Computed values

Mg₆Cu₂Al (space group Immm, orthorhombic) | r²SCAN | absorption of a small sphere in water (400 to 700 nm): 8.2 μm²/μm³ | absorption of a small sphere in water (700 to 1350 nm): 1.8 μm²/μm³
Bi₂AsS₂ (space group C2/m, monoclinic), Se(S), site 4i at 0.47 0 0.76, in the growth that favours it most | r2SCAN+rVV10 with HSE06 band edges | formation energy with Fermi level at valence band top (charge 0): 0.03 eV